{"compound": "YAs–AlN (000-1) interface", "method": "r2SCAN", "energy per unit interface area [J/m²]": 1.67}
{"compound": "cubic ScW2", "space_group": "Fd-3m", "method": "r2SCAN", "Re ε_r at 633 nm wavelength": 6.8, "Im(ε) at 633 nm": 30}
{"compound": "C26H16F8P2", "space_group": "P-1", "method": "r2SCAN+rVV10", "number of 2p electrons per fluorine atom in filled states": 5.3, "VBM-referenced center of mass of the occupied F 2p partial DOS [eV]": -6.49}
{"compound": "monoclinic LaCuS2", "space_group": "P21/c", "method": "r2SCAN + spin-orbit coupling", "σ/τ (undoped, 900 K) [×10¹⁸ per Ω m s]": 0.00041}
{"compound": "trigonal K3AgMn2Br9", "space_group": "P-3m1", "method": "r2SCAN+U+rVV10", "saturation magnetization [T]": 0.24, "spin polarization P at the Fermi energy [%]": 100}
{"compound": "monoclinic Sn2OF2", "space_group": "C2/m", "method": "r2SCAN+rVV10", "EFG tensor eigenvalue V_zz for O [×10²¹ V/m²]": -7.50, "asymmetry parameter of the electric field gradient at O": 0.14, "O quadrupolar coupling constant C_Q (absolute value) [MHz]": 4.65, "highest pure quadrupole resonance frequency of oxygen [MHz]": 1.39}
{"compound": "ZrTa2Ti3Sn3", "space_group": "Amm2", "method": "r2SCAN+SOC", "volume per atom [A^3/atom]": 19.5}
{"compound": "monoclinic Li3CeY2Se6", "space_group": "C2/m", "method": "r2SCAN shifted to the HSE06 gap", "RI (λ = 589 nm, ⊥ ab plane)": 2.24, "n (E ∥ a, λ = 589 nm)": 2.33, "real part of the refractive index for E ∥ b at 589 nm": 2.34}
{"compound": "ScGa–InAs (001) interface", "method": "r2SCAN with HSE06 band edges", "remark": "this method failed its lab check", "Schottky barrier height for electrons [eV]": -0.63, "Schottky barrier height for holes [eV]": 0.88}
{"compound": "monoclinic Cu6Zn3Sn3Se4S8", "space_group": "Cm", "system": "Al_Zn, site 2a at 0.18 0 0.84", "method": "r2SCAN with HSE06 band edges", "(0/+) CTL above the VBM [eV]": 0.92, "donor ionization energy (0/+) [eV]": 0.01}
{"compound": "orthorhombic YCoSi2", "space_group": "Cmcm", "method": "r2SCAN", "phonon energy ħω below which 50% of the resistivity ρ(77 K) arises [meV]": 13}
{"compound": "hexagonal CaLaPd4Al2", "space_group": "P-6m2", "method": "r2SCAN", "elastic constant C11 [GPa]": 141, "elastic constant C12 [GPa]": 72.8, "elastic constant C13 [GPa]": 48.4, "elastic constant C33 [GPa]": 84.0, "elastic constant C44 [GPa]": 24.5}